First-principles data

| Compound | Space group | Theory | Strongest infrared line [cm-1] | Strongest infrared line's intensity [km/mol] | Total infrared intensity [km/mol] | Highest polar longitudinal frequency [cm-1] |
|---|---|---|---|---|---|---|
| Cu2MoSe4 | I-42m | r2SCAN+rVV10 and r2SCAN | 337 | 229 | 288 | 343 |
| monoclinic copper hydroxyfluoride (Cu(OH)F) | P21/c | r2SCAN+rVV10 and HSE06 | 3165 | 2628 | 3348 | 3372 |
| orthorhombic Li2Ga2GeS6 | Fdd2 | DFT-r2SCAN | 218 | 471 | 3992 | 426 |
| rhombohedral ScIn(BO3)2 | R-3 | DFT-r2SCAN | 1226 | 5633 | 9640 | 1386 |
| KDy(CO3)2 | C2/c | DFT-r2SCAN | 1533 | 2693 | 8051 | 1657 |
| orthorhombic Cu2ZnGeSe2S2 | Pmn21 | DFT-r2SCAN | 263 | 198 | 1346 | 374 |
| γ′-vanadium pentoxide | - | DFT-r2SCAN | 730 | 2967 | 14457 | 1079 |
| monoclinic yttrium oxide hydroxide nitrate (Y4O(NO3)(OH)9) | P21 | DFT-r2SCAN | 3569 | 1453 | 15661 | 3834 |
| CaSeO4 | I41/a | DFT-r2SCAN | 849 | 1161 | 3086 | 930 |
| triclinic NbP2Se6 | P1 | r2SCAN+rVV10 and HSE06 | 443 | 788 | 2890 | 499 |
| tetragonal MgZnSe2 | I-42d | r2SCAN+rVV10 and r2SCAN | 288 | 419 | 915 | 329 |
| monoclinic Bi3SbS6 | P21/m | r2SCAN+rVV10 and r2SCAN | 94 | 2899 | 8302 | 312 |
| orthorhombic Rb3PbCl5 | Pnma | r2SCAN+rVV10 and r2SCAN | 116 | 113 | 1085 | 225 |
| hexagonal NH4In(C2O4)2·2H2O | P6222 | r2SCAN+rVV10 and r2SCAN | 1643 | 3459 | 16264 | 3640 |
| C3H4KN7O | P21 | r2SCAN+rVV10 and r2SCAN | 2796 | 5371 | 10883 | 3509 |
| rhombohedral Mg2ZrSnO6 | R3 | DFT-r2SCAN | 416 | 1709 | 8744 | 745 |
| 6H-perovskite Ba3YRu2O9 | - | r2SCAN and HSE06 | 603 | 4336 | 16985 | 738 |
| rhombohedral neptunyl fluoride (NpO2F2) | R-3m | r2SCAN+rVV10 and HSE06 | 994 | 676 | 1589 | 1071 |
| triclinic Co2GeO3 | P-1 | r2SCAN+U and HSE06 | 430 | 756 | 3906 | 705 |
| monoclinic HfNF | P21/c | DFT-r2SCAN | 493 | 1010 | 3652 | 854 |
| rhombohedral YMn3(BO3)4 | R3 | r2SCAN+U and HSE06 | 1170 | 7571 | 22119 | 1457 |
| tetragonal Sr2Cu3O4Cl2 | I4/mmm | PBEsol+U | 472 | 1878 | 4819 | 646 |
| tetragonal AgAl3As2Te2 | P-4m2 | r2SCAN+rVV10 and r2SCAN | 336 | 1188 | 2159 | 381 |
| hexagonal BiTa7O19 | P6322 | DFT-r2SCAN | 485 | 8035 | 49038 | 996 |
| monoclinic SrZnIrO5 | C2/c | r2SCAN and HSE06 | 601 | 2797 | 11176 | 809 |
| orthorhombic CuSeO3·2H2O | P212121 | r2SCAN and HSE06 | 3085 | 1957 | 11716 | 3635 |
| cubic cesium sodium bismuth chloride (Cs2NaBiCl6) | Fm-3m | r2SCAN+rVV10 and r2SCAN | 221 | 1294 | 1693 | 274 |
| palmierite (potassium lead sulfate) | - | DFT-r2SCAN | 1063 | 4473 | 7259 | 1169 |
| rhombohedral Mg4Te3Se | R3m | r2SCAN+rVV10 and r2SCAN | 252 | 999 | 2140 | 320 |
| orthorhombic KSrNb2O6F | Immm | DFT-r2SCAN | 573 | 2431 | 12920 | 948 |
| 2H-copper indium oxide | P63/mmc | DFT-r2SCAN | 379 | 1057 | 1739 | 715 |
| rhombohedral MgPdF6 | R-3 | DFT-r2SCAN | 592 | 877 | 2236 | 676 |